First-principles data

DFT-HSE06 predicts that an O–Si defect pair (O_i–Si_Hf) in polar orthorhombic HfO2 (Pca21, No. 29) (remark: some electrons of Si_Hf–O_i(-4) may be the host's own) has a metastable transition level above valence band (-3/-4) of 5.10 eV and a metastable transition level below conduction band (-3/-4) of 0.99 eV.
DFT-r2SCAN predicts that C on Al's site in α-Al2O3 (R-3c) (remark: the host may rearrange around C_Al(-3)) has a metastable transition level above valence band (-2/-3) of 5.16 eV.